* monoclinic Ga6Al2PAs7 (#8): MACE-MPA-0 (machine-learned potential) cell volume V 743.1 Å³, number of atoms in the cell 32
* trigonal Mg5SrP4 (#164): r2SCAN+SOC cell volume V 212.9 Å³, number of atoms in the cell 10